According to DFT (r2SCAN), thulium ruthenium oxide (Tm5Ru2O12) in C2/m has an effective electron mass at 5° to the a direction of 3.3 m_0, a conduction-band effective mass along b of 14 m_0 and an effective mass of electrons at an angle of 5° to the normal of the ab plane of 16 m_0. According to r²SCAN+rVV10, rubidium calcium magnesium antimonide (Rb2CaMgSb2) in P-4m2 has an effective mass of electrons in the (001) plane of 0.18 m_0 and an electron effective mass me* along the c direction of 0.25 m_0. According to r²SCAN+rVV10, indium tin selenide (In2SnSe5) in P1 has an effective electron mass at 15° to the a direction of 0.18 m_0, an effective mass of electrons at an angle of 13° to the normal of the ab plane of 0.19 m_0 and an electron mass 23° off the [1−10] direction of 0.31 m_0. At the r²SCAN+rVV10 level, IrHBr4 in C2/c shows an electron effective mass along [101] of 0.57 m_0, an electron mass 4° off the [10−1] direction of 10 m_0 and a conduction-band effective mass along b of 11 m_0.